First-principles data

At the DFT (r2SCAN) level, NbC on β-Ga2O3(-201) shows an interface energy of 0.20 J/m².

According to DFT (r2SCAN), ErAu on AlN(10-10) has an interface energy of 1.61 J/m².

At the DFT (r2SCAN) level, PtSi on Si(001), with segregated Ti shows an interface energy of 0.48 J/m².

According to DFT (r2SCAN), PtSb on InP(110) has an interface energy of 0.25 J/m².

At the DFT (r2SCAN) level, HfSi2 on InGaP2(110) shows an interface energy of 0.794 J/m².

According to DFT (r2SCAN), Mo3Si on Si(001), with segregated Li has an interface energy of 1.28 J/m².

At the DFT (r2SCAN) level, NbNi3 on AlGaN2(000-1) shows an interface energy of 2.13 J/m².

According to DFT (r2SCAN), Nb3Pt on BP(001) has an interface energy of 1.39 J/m².

At the DFT (r2SCAN) level, Ti3Rh5 on ZnO(10-10) shows an interface energy of 0.20 J/m².

According to DFT (r2SCAN), Nb4N5 on AlGaN2(000-1) has an interface energy of 0.99 J/m².

At the DFT (r2SCAN) level, La3Sn7 on AlGaAs2(110) shows an interface energy of 0.12 J/m².

According to DFT (r2SCAN), Ag on InAlAs2(001) has an interface energy of 0.764 J/m².

According to DFT (r2SCAN), HfSi on InAs(001) has an interface energy of 0.65 J/m².

At the DFT (r2SCAN) level, RhSi on Si(110), with segregated C shows an interface energy of 1.28 J/m².

At the DFT (r2SCAN) level, La4Rh3 on SiGe(001) shows an interface energy of -0.56 J/m².

According to DFT (r2SCAN), Mo on InGaAs2(110) has an interface energy of 1.34 J/m².

At the DFT (r2SCAN) level, ScNi2 on BAs(110) shows an interface energy of 0.56 J/m².

At the DFT (r2SCAN) level, MoNi4 on Si(110) shows an interface energy of -1.42 J/m².

At the DFT (r2SCAN) level, Os on GaSb(001) shows an interface energy of 1.70 J/m².

According to DFT (r2SCAN), Y on GaN(10-10) has an interface energy of -2.21 J/m².

At the DFT (r2SCAN) level, Rh3Te2 on ZnO(000-1) shows an interface energy of 1.22 J/m².

According to DFT (r2SCAN), Mo2B on InP(001) has an interface energy of 1.34 J/m².

According to DFT (r2SCAN), α-FeSi2 on Si(001), with segregated Sn has an interface energy of 1.18 J/m².

According to DFT (r2SCAN), Zr3Si2 on Si(001), with segregated Pt has an interface energy of 0.38 J/m².